DFT results

formula	symmetry	functional	mean Bader charge (Na) [e]	mean Bader charge (Li) [e]	mean Bader charge (Cl) [e]
NaLi4Cl5	C2/m	r²SCAN	0.87	0.92	-0.91